According to r2SCAN on a learned potential's paths, interstitial Pd (Pd_i) diffusion in BaPd2InGa (#129) (path: the easiest) has a migration barrier of 0.43 eV. According to r2SCAN+rVV10 on a learned potential's paths, interstitial As (As_i) diffusion in zinc blende indium monoarsenide (#216) (path: the easiest) has a migration barrier of 0.23 eV. At the DFT-r2SCAN level, S migration by the interstitial mechanism in GeO2 (α-quartz, charge +2) (remark: this method missed its lab check) shows a migration barrier (in all three dimensions) of 1.19 eV. According to RPA+ on HSE06's orbitals, interstitial Pt (Pt_i) diffusion in SiC (carborundum) (4H, charge state 0) (remark: this method missed its lab check) has a migration barrier (within the (0 0 1) plane) of 0.87 eV. According to r2SCAN+rVV10 on a learned potential's paths, Cd vacancy hopping in wurtzite cadmium monosulfide (#186) (ion charge: 2, path: the easiest) has a migration barrier of 0.78 eV. At the RPA+ on HSE06's orbitals level, interstitial F (F_i) diffusion in HfZrO4 (hafnium zirconate) (ordered ferroelectric, charge state -1) (remark: this method missed its lab check) shows a migration barrier (along [0 0 1]) of 0.83 eV. According to DFT-r2SCAN, H migration by the interstitial mechanism in W (Im-3m) (bcc) has a migration barrier (in all three dimensions) of 0.22 eV. According to DFT-r2SCAN, interstitial Ge (Ge_i) diffusion in ZrSiO4 (zirconium(IV) silicate) (#141) (zircon-type, charge state +4) (remark: r2SCAN's barrier changed by +0.51 eV from the smaller supercell to the larger, so it may not be converged in the cell's size) has a migration barrier (along [0 0 1]) of 1.27 eV and a upper bound on the migration barrier (in all three dimensions) of 2.33 eV. At the DFT-HSE06 level, Si migration by the interstitial mechanism in La2O3 (P-3m1) (hexagonal, charge +4) (remark: The lowest form's or the saddle's largest moves, in the smaller cell and then in HSE06, add up to over 0.8 Å, so HSE06's value is less sure) shows a migration barrier (within the (0 0 1) plane) of 2.38 eV. According to HSE06 on a learned potential's paths, Sr vacancy hopping in Sr5Nb4O15 (#165) (ion charge: 2, path: the easiest) has a migration barrier of 0.50 eV. According to RPA+ on HSE06's orbitals, interstitial Ar (Ar_i) diffusion in ZnTe (zinc telluride) (zinc-blende, charge state 0) (remark: this method missed its lab check) has a migration barrier (in all three dimensions) of 0.97 eV. According to HSE06 on a learned potential's paths, Mg migration by the interstitial mechanism in MgCd3Te4 (P-43m) (charge: 2, path: the easiest) has a migration barrier of 0.67 eV.